Calculated properties

Task: estimate the r²SCAN + SOC result for NaLiHgO2 in P3m1, trigonal.
Answer: valence spin splitting 52 meV, valence spin splitting coefficient α 0.12 eV Å, conduction spin splitting 0.00 meV and conduction spin splitting coefficient α 0.28 eV Å

Q: What does hybrid DFT (HSE06) give for the Cl-O pair (Cl_S–O_S) in 2H-MoS2 in P63/mmc, hexagonal?
A: The transition level above valence band (+1/0) is 0.81 eV and the transition level below conduction band (+1/0) is 0.63 eV.

Task: estimate the r²SCAN shifted to the HSE06 gap result for Cs2HfF6 in P-3m1, trigonal.
Answer: refractive index at long wavelengths 1.51, electronic permittivity 2.28, refractive index at 589 nm 1.52, birefringence at long wavelengths 0.016, birefringence at 589 nm 0.017 and Abbe number 89

Task: estimate the r²SCAN with HSE06 band edges result for interstitial Ti in In2Ti2O7 in C2/m, monoclinic (growth conditions giving the lowest defect formation energy).
Answer: formation energy with Fermi level at valence band top (charge +4) -9.44 eV, formation energy with Fermi level at valence band top (charge +3) -6.63 eV, formation energy with Fermi level at valence band top (charge +2) -3.18 eV and formation energy with Fermi level at valence band top (charge 0) 4.56 eV